Simulation summary

Within DFT-r2SCAN, K3PO3S (space group R3c) is found to have an electron density of states mass of 0.46 m_e, an effective density of conduction states at 300 K of 7.9e+18 per cm³, a distance to the next conduction band of 1.05 eV, a hole mass of 26 m_e, a hole density of states mass of 22 m_e and an effective density of valence states at 300 K of 2.7e+21 per cm³.
Within DFT-HSE06, monoclinic HfS<sub>6</sub>Zr (space group Pm) is found to have an electronic permittivity of 6.48, a refractive index of 2.55, a birefringence of 0.478, a reflectance below the gap of 0.190 and an electronic polarisability of 25.5 Å³ per formula unit.